Simulation summary

Q: What does HSE06 with spin–orbit coupling give for holes in AgSb(SO4)2 (R-3)?
A: The maximum power factor per unit relaxation time (PF/τ) at 300 K is 24 ×10¹⁰ W/(m K² s), the maximum power factor per unit relaxation time (PF/τ) at 600 K is 22 ×10¹⁰ W/(m K² s) and the maximum power factor per unit relaxation time (PF/τ) at 900 K is 18 ×10¹⁰ W/(m K² s).

Task: estimate the r²SCAN with spin–orbit coupling result for electrons in the conduction band of lithium scandium pyrophosphate (LiScP2O7) (No. 4) (remark: The electrons are so heavy that they may hop rather than move in bands, which the calculation assumes).
Answer: maximum power factor per unit relaxation time (PF/τ) at 300 K 5.1 ×10¹⁰ W/(m K² s), maximum power factor per unit relaxation time (PF/τ) at 600 K 5.7 ×10¹⁰ W/(m K² s) and maximum power factor per unit relaxation time (PF/τ) at 900 K 5.0 ×10¹⁰ W/(m K² s)

Q: What does HSE06 with spin–orbit coupling give for positive charge carriers (holes) in ZnCdMg6O8 (No. 123)?
A: The maximum power factor per unit relaxation time (PF/τ) at 300 K is 6.9 ×10¹⁰ W/(m K² s), the maximum power factor per unit relaxation time (PF/τ) at 600 K is 13 ×10¹⁰ W/(m K² s) and the maximum power factor per unit relaxation time (PF/τ) at 900 K is 19 ×10¹⁰ W/(m K² s).

Task: estimate the r²SCAN with spin–orbit coupling result for holes in Sr3Mg2Cu2Sb4 (P-3m1) (remark: The undoped crystal's own electrons and holes change the coefficient by 10 μV/K or more up to 10¹⁸ per cm³ at 600 K and up to 10¹⁹ at 900 K, and the second set's often at heavier doping and lower temperature too. Those values hang on the gap, and on giving electrons and holes the same relaxation time. r2SCAN usually makes a gap too narrow. HSE06 gives these bands a gap of 0.60 eV).
Answer: maximum power factor per unit relaxation time (PF/τ) at 300 K 2.5 ×10¹⁰ W/(m K² s), maximum power factor per unit relaxation time (PF/τ) at 600 K 6.8 ×10¹⁰ W/(m K² s) and maximum power factor per unit relaxation time (PF/τ) at 900 K 13 ×10¹⁰ W/(m K² s)

Task: estimate the HSE06 with spin–orbit coupling result for electrons in the conduction band of Zr3O3N2 (No. 8).
Answer: maximum power factor per unit relaxation time (PF/τ) at 300 K 9.9 ×10¹⁰ W/(m K² s), maximum power factor per unit relaxation time (PF/τ) at 600 K 21 ×10¹⁰ W/(m K² s) and maximum power factor per unit relaxation time (PF/τ) at 900 K 29 ×10¹⁰ W/(m K² s)

Q: What does HSE06 with spin–orbit coupling give for electrons in the conduction band of wolframite-type magnesium tungstate (No. 13)?
A: The maximum power factor per unit relaxation time (PF/τ) at 300 K is 6.8 ×10¹⁰ W/(m K² s), the maximum power factor per unit relaxation time (PF/τ) at 600 K is 17 ×10¹⁰ W/(m K² s) and the maximum power factor per unit relaxation time (PF/τ) at 900 K is 21 ×10¹⁰ W/(m K² s).

Task: estimate the HSE06 with spin–orbit coupling result for electrons in the conduction band of wurtzstannite copper zinc silicon selenide.
Answer: maximum power factor per unit relaxation time (PF/τ) at 300 K 3.3 ×10¹⁰ W/(m K² s), maximum power factor per unit relaxation time (PF/τ) at 600 K 14 ×10¹⁰ W/(m K² s) and maximum power factor per unit relaxation time (PF/τ) at 900 K 28 ×10¹⁰ W/(m K² s)

Q: What does r²SCAN with spin–orbit coupling give for positive charge carriers (holes) in BiSr4AsO (No. 107)?
A: The maximum power factor per unit relaxation time (PF/τ) at 300 K is 5.6 ×10¹⁰ W/(m K² s), the maximum power factor per unit relaxation time (PF/τ) at 600 K is 10 ×10¹⁰ W/(m K² s) and the maximum power factor per unit relaxation time (PF/τ) at 900 K is 16 ×10¹⁰ W/(m K² s).